Simulation summary

Task: estimate the r²SCAN result for Sc6GaBi2 (space group P-62m).
Answer: Im ε_inter at ħω = 0.5 eV 22, Im ε_inter at ħω = 0.75 eV 25, Im ε_inter at ħω = 1 eV 20, Im ε_inter at ħω = 1.25 eV 14, Im ε_inter at ħω = 1.5 eV 16 and Im ε_inter at ħω = 2 eV 18

Q: What does r²SCAN give for the (110) facet of Y3Pt (space group Pnma)?
A: The work function φ is 3.34 eV.

Task: estimate the r2SCAN shifted to the HSE06 gap result for Bi3(Se2O5)(SeO3)3F (space group P21).
Answer: long-wavelength index of refraction 1.97, high-frequency relative permittivity 3.90, RI at 589 nm 2.03, Δn(λ → ∞) 0.038, Δn at 589 nm 0.042 and Vd 27

Q: What does r2SCAN+rVV10 with HSE06 band edges give for monolayer BiOCl on RuAl(110) (remark: this method failed a lab check: a barrier's change between two contacts, against spectra)?
A: The barrier height ΦBp is 3.787 eV.

Task: estimate the r²SCAN result for PdAuZnAl (space group F-43m).
Answer: Im ε_inter at ħω = 3 eV 11 and Im ε_inter at ħω = 5 eV 5.2

Q: What does r2SCAN+rVV10 give for the (001) surface of Cs2PSe5 (space group P-1) (ending in Se over Cs)?
A: The outward displacement of the outermost Se atoms relative to the slab centre is -0.53 Å.

Task: estimate the HSE06 result for BaLaAuSe3 (space group P21/m).
Answer: calculated VBM–CBM gap 1.41 eV

Task: estimate the r²SCAN result for Pt2AgIn4 (space group R-3m).
Answer: DOS at EF with SOC 0.39 per eV per atom

Task: estimate the r²SCAN result for Ca3Ag4 (space group R-3).
Answer: Ag–Ag nearest-neighbor distance 2.95 Å and dNN(Ca–Ag) 2.97 Å

Task: estimate the r2SCAN+rVV10 result for Ag2HgGeTe4 (space group P-42c).
Answer: D_calc 6.54 g/cm³, energy relative to the most stable decomposition products 32 meV atom⁻¹, cohesion energy 2.71 eV/atom and density of states at the Fermi level 0.14 per eV per atom

Task: estimate the r²SCAN result for Cu3Ag4 (space group I4/mmm).
Answer: enthalpy of formation 0.05 eV/atom

Task: estimate the r2SCAN+rVV10 result for ordered CdTe0.25Se0.75 (space group P-43m) (for T = 300 K).
Answer: κph 3.8 W/m·K, monoisotopic lattice thermal conductivity 3.8 W/m·K, κph with boundary scattering for 100 nm grains 2.1 W/m·K, thermal diffusivity α (lattice only) 2.8 mm²/s, ρc_v 1.34 MJ/(m³ K) and heat-capacity-weighted mean anharmonic linewidth relative to frequency (%) 2.9

Q: What does r2SCAN+rVV10 give for indium selenide iodide (space group P3m1)?
A: The enthalpy of formation is -0.65 eV/atom.

Q: What does r²SCAN give for MgIn3 (space group Pm-3m)?
A: The unscreened plasma frequency is 8.7 eV, the rms Fermi velocity is 1.49 ×10⁶ m/s, the sum of the spin-up and spin-down DOS at the Fermi energy is 0.32 per eV per atom, the electron-phonon coupling parameter λep is 0.58, the transport EPC parameter is 0.53 and the energy below which phonons contribute 50% of the transport coupling constant λtr is 7.3 meV.

Task: estimate the r2SCAN+rVV10 result for HgInZrI6 (space group P312).
Answer: energy above the ground-state hull 105 meV atom⁻¹, cohesion energy 2.69 eV/atom, D_calc 4.89 g/cm³ and formation energy with SOC -0.662 eV/atom

Task: estimate the HSE06 result for LiBa2AlS4 (space group P21/m).
Answer: calculated minimum vertical gap between the valence and conduction bands 3.30 eV and calculated Eg (with SOC) 3.17 eV